| Formula | Space group | Theory | Remark | Result |
|---|---|---|---|---|
| CaGd2Ni2Sn7 | Cmmm | r²SCAN | - | unit cell volume 562.8 Å³; number of atoms in the cell 24 |
| TaAg2Cu3 | P4mm | EAM (force field) | doubtful: it relaxed to a cell whose proportions differ from the given one's by over 8% | unit cell volume 88.66 Å³; number of atoms in the cell 6 |
| Tl$_{2}$SiS$_{3}$ | C2/m, no. 12 | SG4 | - | unit cell volume 611.0 Å³; number of formula units Z 4 |
| Cd$_{5}$MgSe$_{4}$Te$_{2}$ | P3m1, no. 156 | PBEsol | - | unit cell volume (Z = 1) 357.8 Å³ |
| ScCoSn | P-62m, no. 189 | r²SCAN | - | unit cell volume (Z = 3) 157.4 Å³ |
| Al2HfO5 | Cmcm | r²SCAN | - | unit cell volume (Z = 4) 352.6 Å³ |
| BaAlO(BO$_{3}$) | P2$_{1}$/c, no. 14 | r²SCAN | - | unit cell volume (28 atoms) 362.0 Å³ |
| Cr4O5F2 | P1 | r2SCAN+U+rVV10 | - | unit cell volume 336.6 Å³; number of atoms in the cell 33 |